NiCr₃(OH)₆Cl₂ (#166); r²SCAN+U; energy above the convex hull: 59 meV/atom; ρ: 3.18 g/cc
Na₂CdTiF₈ (#65); r²SCAN; energy above the convex hull: 62 meV/atom; cohesive energy per atom: 4.41 eV atom⁻¹; ρ: 3.54 g/cc
GeAsP (#4); r²SCAN+rVV10; energy above the convex hull: 23 meV/atom; cohesive energy per atom: 3.57 eV atom⁻¹; ρ: 4.40 g/cc
Bi₄TaO₈Cl (#123); r²SCAN; energy above the convex hull: 68 meV/atom; cohesive energy per atom: 4.70 eV atom⁻¹; ρ: 9.26 g/cc; formation energy per atom including spin-orbit coupling: -1.628 eV atom⁻¹
AgSc₂PuO₈ (#12); r²SCAN; energy above the convex hull: 90 meV/atom; cohesive energy per atom: 5.52 eV atom⁻¹; ρ: 6.18 g/cc; formation energy per atom including spin-orbit coupling: -2.498 eV atom⁻¹
Li₄InRh₃O₈ (#166); r²SCAN; energy above the convex hull: 15 meV/atom; cohesive energy per atom: 4.53 eV atom⁻¹; ρ: 6.17 g/cc
NiC₂N₂H₄S₄ (#14); r²SCAN+rVV10; energy above the convex hull: 132 meV/atom; cohesive energy per atom: 4.12 eV atom⁻¹; ρ: 2.20 g/cc
C₄H₄ON₂S (#2); r²SCAN+rVV10; energy above the convex hull: 139 meV/atom; cohesive energy per atom: 4.89 eV atom⁻¹; ρ: 1.70 g/cc
MgReF6 (R-3); r²SCAN; energy above the convex hull: 0.0 meV/atom; cohesive energy per atom: 4.72 eV atom⁻¹; ρ: 5.13 g/cc; formation energy per atom including spin-orbit coupling: -2.898 eV atom⁻¹
MgCuH₃ (#40); r²SCAN; energy above the convex hull: 53 meV/atom; cohesive energy per atom: 2.63 eV atom⁻¹; ρ: 3.15 g/cc
SrCd₃O₄ (#65); r²SCAN; energy above the convex hull: 22 meV/atom; cohesive energy per atom: 3.71 eV atom⁻¹; ρ: 7.28 g/cc
Li₅CuS₃ (#15); r²SCAN; energy above the convex hull: 15 meV/atom; cohesive energy per atom: 3.57 eV atom⁻¹; ρ: 2.41 g/cc
Y2MoO3(SeO3)3 (P-1); r²SCAN; energy above the convex hull: 0.0 meV/atom; cohesive energy per atom: 5.15 eV atom⁻¹; ρ: 4.92 g/cc
NaY₂SbO₆ (#146); r²SCAN; energy above the convex hull: 63 meV/atom; cohesive energy per atom: 5.70 eV atom⁻¹; ρ: 5.11 g/cc; formation energy per atom including spin-orbit coupling: -2.802 eV atom⁻¹
PbAcPuO₆ (#163); r²SCAN+U; energy above the convex hull: 220 meV/atom; ρ: 8.55 g/cc
CuAuAl₂Te₄ (#82); r²SCAN+rVV10; energy above the convex hull: 24 meV/atom; cohesive energy per atom: 3.53 eV atom⁻¹; ρ: 6.06 g/cc; formation energy per atom including spin-orbit coupling: -0.337 eV atom⁻¹